{"formula": "Ba3Ga2Al3", "sg": "Cmcm", "xc": "r²SCAN", "volume-normalised absorption cross-section of a small spherical particle in water over 400–700 nm [μm²/μm³]": 14, "volume-normalised absorption cross-section of a small spherical particle in water over 700–1350 nm [μm²/μm³]": 6.3}
{"formula": "Zr5Pb3S", "sg": "P63/mcm", "case": "dilute In solute", "xc": "r²SCAN", "remark": "it replaces Pb", "solution energy E_sol at solute saturation [eV]": -0.16, "volume change [Å³ per solute atom]": -1.5}
{"formula": "YNiSi", "sg": "#62", "case": "evaluated at temperature T = 600 K", "xc": "r²SCAN", "remark": "metallic, and in good metals electrons carry most of the heat; by r2SCAN, their part is 17 W/(m K) at 300 K; the lattice part leaves out scattering by electrons, so may be too high", "lattice thermal conductivity along the a axis [W/(m K)]": 1.7, "lattice thermal conductivity along the b axis [W/(m K)]": 2.6, "κ_L,c [W/(m K)]": 2.0}
{"formula": "Hf6AuSn2", "sg": "P-62m", "xc": "r²SCAN", "principal component of the electric field gradient at the tin site [×10²¹ V/m²]": 10.7, "electric field gradient asymmetry η at the tin nucleus": 0.00}
{"formula": "WRu3", "sg": "#194", "xc": "r²SCAN", "W 5d PDOS per atom integrated over occupied states": 4.8, "mean energy of the filled tungsten 5d states measured from the Fermi level [eV]": -2.88, "Ru 4d PDOS per atom integrated over occupied states": 7.2, "mean energy of the filled ruthenium 4d states measured from the Fermi level [eV]": -2.86}
{"formula": "MgSe", "sg": "P42/mnm", "case": "at 3 GPa", "xc": "r²SCAN", "calculated bandgap [eV]": 3.49, "experimental value": "MgSe (zinc blende, F-43m) at ambient pressure: band gap = 4.05 eV (300 K)"}
{"formula": "Zr5Cd4SnB8", "sg": "R3m", "xc": "PBEsol", "surface energy weighted by Wulff facet area fractions [J m-2]": 1.32, "surface area fraction of the dominant form on the equilibrium crystal shape [%]": 56, "flatness of the equilibrium crystal habit": 3.1, "Wulff shape elongation": 1, "ECS sphericity": 0.76, "ΔE_f (5 nm particle) [eV per atom]": -0.575}
{"formula": "La0.5Y0.5Al0.5Ga0.5O3/AgNbO3 interface (substrate: LSAT(001))", "xc": "a dielectric-dependent hybrid + SOC", "ΔE_v (first layer relative to the second layer) [eV]": -1.215, "calculated energy gap of the first layer [eV]": 7.044, "calculated energy gap of the second layer [eV]": 2.043}
{"formula": "LaHTe", "sg": "#187", "xc": "r²SCAN", "⟨V_Bader⟩(La) [Å3]": 21.6, "⟨V_Bader⟩(H) [Å3]": 9.4, "⟨V_Bader⟩(Te) [Å3]": 38.3}
{"formula": "monoclinic ZrO2", "sg": "#14", "case": "fluorine–silicon complex (F(i)–Si(Zr))", "xc": "PBE0", "remark": "Si_Zr–F_i can rearrange into a lower defect; the host may rearrange around Si_Zr–F_i(+2); F_i(+1) can rearrange into a lower defect; F_i can rearrange into a lower defect", "binding energy E_b (positive means attraction) for (Si(Zr)-F(i))^{+2} from Si(Zr)^{+1} + F(i)^{+1} [eV]": 0.39}
{"formula": "C21H23NO5S", "sg": "#1", "xc": "r²SCAN+rVV10 shifted to the HSE06 gap", "n_∞": 1.71, "optical dielectric constant": 2.93, "optical constant n at 589 nm": 1.75, "long-wavelength birefringence": 0.106, "optical birefringence at 589 nm": 0.126, "Abbe number V_d": 25}
{"formula": "C10H8BiCl3N2", "sg": "#2", "xc": "r²SCAN+rVV10 shifted to the HSE06 gap", "n_∞": 1.90, "optical dielectric constant": 3.63, "optical constant n at 589 nm": 1.97, "long-wavelength birefringence": 0.255, "optical birefringence at 589 nm": 0.295, "Abbe number V_d": 18}
{"formula": "KNOF2", "sg": "#62", "case": "n-type conduction", "xc": "HSE06 + SOC", "remark": "The electrons are so heavy that they may hop rather than move in bands, which the calculation assumes", "Seebeck coefficient S at T = 600 K and doping concentration 1e+18 cm⁻³ [μV K⁻¹]": -809, "Seebeck coefficient S at T = 600 K and doping concentration 1e+19 cm⁻³ [μV K⁻¹]": -611, "Seebeck coefficient S at T = 600 K and doping concentration 1e+20 cm⁻³ [μV K⁻¹]": -412, "Seebeck coefficient S at T = 600 K and doping concentration 1e+21 cm⁻³ [μV K⁻¹]": -214}
{"formula": "CdCl2-type NiCl2", "xc": "r²SCAN+U+rVV10", "distance between the nearest nickel and chlorine atoms [Å]": 2.40}
{"formula": "KTcO3(0 0 1) surface", "sg": "#11", "case": "d_slab = 6.5 Å", "xc": "HISS", "calculated bandgap [eV]": 3.62}
{"formula": "HgAl2Te4", "sg": "P-42m", "xc": "r²SCAN", "lowest optical phonon frequency at Γ (imaginary shown as negative) [cm⁻¹]": 40.32, "isotropic average of the lattice thermal conductivity tensor at 300 K [W/(m K)]": 2.508, "lattice thermal conductivity κ_⊥ (normal to c) at 300 K [W/(m K)]": 2.864, "lattice thermal conductivity in the c direction at 300 K [W/(m K)]": 1.796, "mean κ_lat of the monoisotopic crystal at T = 300 K [W/(m K)]": 2.544}